crystal  space group  case  method  remark  result
GaAgMg2Te4  I-42m  uniaxial strain ε = +3% along [001]  HSE06  -  lowest optical-branch frequency at the BZ center (negative for an imaginary mode) 42.71 1/cm
WMoS3Se  P3m1  +3.6% uniaxial strain along [0001]  GFN1-xTB (tight binding)  doubtful: it relaxed to a cell whose proportions differ from the given one's by over 8%  lowest optical-branch frequency at the BZ center (negative for an imaginary mode) 16.80 1/cm
NiTiGe  Pnma  biaxially strained by +1.5% in the (001) plane, cell otherwise fixed  r2SCAN  -  lowest optical-branch frequency at the BZ center (negative for an imaginary mode) 103.8 1/cm
IrCs2ClBr5  I4mm  -  PBEsol  -  lowest optical-branch frequency at the BZ center (negative for an imaginary mode) 39.96 1/cm
SO2 (sulfur(IV) oxide)  P1  under an applied pressure of 2 GPa  r2SCAN+D3(BJ)  -  lowest optical-branch frequency at the BZ center (negative for an imaginary mode) 83.65 1/cm
Rb2Zn2PAs  P-6m2  -  PET-OMat-S (machine-learned potential)  -  lowest optical-branch frequency at the BZ center (negative for an imaginary mode) 45.43 1/cm; lattice thermal conductivity at room temperature, averaged over x, y and z 2.914 W/m-K; in-plane (⊥ c) lattice thermal conductivity at room temperature 3.746 W/m-K; lattice thermal conductivity in the c direction at room temperature 1.250 W/m-K; direction-averaged lattice contribution to the thermal conductivity at room temperature with every element isotopically pure 2.972 W/m-K
half-Heusler MgPtSb  F-43m  -  HSE12  -  lowest optical-branch frequency at the BZ center (negative for an imaginary mode) 140.5 1/cm
TaNb2HfC4  P2/m  -  PBEsol  -  lowest optical-branch frequency at the BZ center (negative for an imaginary mode) 110.5 1/cm; electron-phonon interaction constant lambda 0.629; mean free path l_e of conduction electrons at room temperature 4.988 nm
Sn2Pt3Sr  P6/mmm  -  HSEsol+SOC  -  lowest optical-branch frequency at the BZ center (negative for an imaginary mode) -37.74 1/cm
CrK2O2  P-3m1  -  r2SCAN  -  lowest optical-branch frequency at the BZ center (negative for an imaginary mode) -95.23 1/cm
GdGa3O6  R3  -  PET-OMat-S (machine-learned potential)  -  lowest optical-branch frequency at the BZ center (negative for an imaginary mode) 131.2 1/cm
In2S2Se  R-3m  -  rev-vdW-DF2  -  lowest optical-branch frequency at the BZ center (negative for an imaginary mode) -53.55 1/cm
AuMo2C  R3m  -  PBEsol  -  lowest optical-branch frequency at the BZ center (negative for an imaginary mode) 85.93 1/cm; phonon-limited basal-plane resistivity at room temperature 36.96 μΩ cm; 300 K lattice-scattering resistivity along c 57.22 μΩ cm; electron-phonon interaction constant lambda 0.734; mean free path l_e of conduction electrons at room temperature 2.478 nm
Ag2ZnSnTe4  I-4  -  LDA  -  lowest optical-branch frequency at the BZ center (negative for an imaginary mode) 32.08 1/cm
Ni2ZnCa2  Immm  -0.8% (100) biaxial strain  SevenNet-l3i5 (machine-learned potential)  -  lowest optical-branch frequency at the BZ center (negative for an imaginary mode) 102.3 1/cm
Al3Pt4La  R-3m  -  PET-OMat-S (machine-learned potential)  -  lowest optical-branch frequency at the BZ center (negative for an imaginary mode) 62.50 1/cm
Zn2CdSeTe2  I-4m2  -  PBEsol  -  lowest optical-branch frequency at the BZ center (negative for an imaginary mode) 39.20 1/cm
Al2Ga2N3As  Cm  -  r2SCAN  -  lowest optical-branch frequency at the BZ center (negative for an imaginary mode) 105.1 1/cm
InZnSr4  P4/mmm  uniaxial strain ε = -2.4% along [001]  PBEsol  -  lowest optical-branch frequency at the BZ center (negative for an imaginary mode) 37.72 1/cm
ordered YSc0.5In0.5N2  P4/mmm  biaxially strained by +3% in the (001) plane, cell otherwise fixed  PBEsol  -  lowest optical-branch frequency at the BZ center (negative for an imaginary mode) -230.3 1/cm
Rb2Pd3Se4  Fmmm  on the lattice of Cs2Pd3Se4  PBEsol  -  lowest optical-branch frequency at the BZ center (negative for an imaginary mode) 39.22 1/cm
TaRb2CsPo4  I-42m  -  PBEsol  -  lowest optical-branch frequency at the BZ center (negative for an imaginary mode) 26.42 1/cm
Pd3Pt6ScY2  C2/m  -  PET-MAD-S 1.6 (machine-learned potential)  -  lowest optical-branch frequency at the BZ center (negative for an imaginary mode) 66.37 1/cm
Al4NP2As  Pmm2  +1% uniaxial strain along [001], other dimensions held  r2SCAN  -  lowest optical-branch frequency at the BZ center (negative for an imaginary mode) 104.8 1/cm